Computed values

- 4H-ZnS [P6_3mc]: Stillinger-Weber (force field) volume of the conventional unit cell (Z = 4) 158.0 Å³
- CeCo2Si2 [I4/mmm]: DFT-r2SCAN cell volume 152.6 Å³, number of formula units Z 2, volume per atom 15.26 Å³
- Li3MoO3F3 [R3]: DFT (LDA) unit-cell volume (hexagonal axes, Z = 3) 288.3 Å³, volume per atom 9.610 Å³
- Ba3SrCu2Si4O14 [Cm]: MACE-MPA-0 (machine-learned potential) conventional cell volume 742.0 Å³, number of atoms in the cell 48
- Ba3NaMg4 [P4/mmm]: DFT-r2SCAN unit cell volume (Z = 1) 308.7 Å³
- CdHg3I8 [Pmm2]: DFT (LDA) unit cell volume 455.7 Å³, number of formula units Z 1
- MgZn2Se2Te [Cmc2_1]: DFT-PBEsol unit cell volume 611.0 Å³, number of formula units Z 4
- MnTi7F24 [P-1]: r²SCAN+U unit cell volume (32 atoms) 450.2 Å³
- HfGeF8 [Cmmm]: r²SCAN+rVV10 volume of the conventional unit cell 236.0 Å³, number of formula units Z 2
- Si2GeO6 [C222]: MACE-MPA-0+D3(BJ) (machine-learned potential) conventional cell volume 263.5 Å³, number of formula units Z 2
- KVBrCl5 [Imm2]: DFT-HSE06 conventional cell volume (Z = 2) 503.0 Å³, volume per atom 31.43 Å³
- Ta2WO3 [P4/mmm]: DFT-r2SCAN volume of the unit cell 73.08 Å³, number of formula units Z 1
- Sn2Sc2Te5 [P-3m1]: r²SCAN+rVV10 unit cell volume 279.5 Å³, number of formula units Z 1
- NbZr2Se3Te2S [Cm]: rev-vdW-DF2 unit cell volume (Z = 2) 458.5 Å³, volume per atom 25.47 Å³
- La2CuNiO5 [P2/c]: r²SCAN+U cell volume 234.5 Å³, number of atoms in the cell 18, volume per atom 13.03 Å³
- NbCoNiAl [F-43m]: DFT-PBEsol unit cell volume (Z = 4) 205.6 Å³
- Co7Ge8WTe8 [P1]: DFT-r2SCAN volume of the unit cell (24 atoms) 440.6 Å³, volume per atom 18.36 Å³
- Mg4In4SiTe12 [P3]: r²SCAN+rVV10 volume of the unit cell 700.6 Å³, number of formula units Z 1
- Hf2Ta4Rh5Ir2Sb7 [C2]: MS2 cell volume 816.0 Å³, number of formula units Z 2
- K4HgP2 [R-3m]: DFT (LDA) conventional cell volume (hexagonal axes, Z = 3) 682.7 Å³
- Al6P5Sb [P3m1]: PET-OMat-S (machine-learned potential) unit-cell volume 266.3 Å³, number of atoms in the cell 12, volume per atom 22.19 Å³
- Zn3S2Te [P6_3mc]: DFT-HSE06 unit-cell volume (12 atoms) 273.8 Å³, volume per atom 22.81 Å³
- CuVMo3S8 [P2_1/c]: DFT-r2SCAN conventional cell volume (52 atoms) 918.3 Å³
- Hf4AgCu [C2/m]: MACE-MPA-0 (machine-learned potential) unit-cell volume 236.4 Å³, number of atoms in the cell 12